Q: What does r2SCAN meta-GGA give for hcp Hf?
A: The CIELAB lightness L* is 80, the a* coordinate in CIELAB color space is -5, the b* (CIELAB color) is 0.00 and the CIELAB chroma C* is 5.

Q: What does r2SCAN meta-GGA give for the barium protactinium oxide Ba3PaO6 (space group R-3, rhombohedral)?
A: The average Bader volume of Ba is 26.7 Å^3, the average Bader volume of Pa is 15.8 Å^3 and the average Bader volume of O is 18.3 Å^3.